Compound, Space group, Functional, Result
CsTl2U3S8, No. 8, r2SCAN+rVV10, volume of the unit cell (Z = 2) 902.2 Å³
dilithium cuprate, No. 12, r2SCAN+U, unit cell volume 90.90 Å³; number of formula units Z 2
plumbous sulfate, No. 63, DFT-PBE, unit cell volume (Z = 4) 381.6 Å³; volume per atom 15.90 Å³
LaBiAl2O6, Imm2, DFT-r2SCAN, unit cell volume (Z = 2) 219.3 Å³; volume per atom 10.97 Å³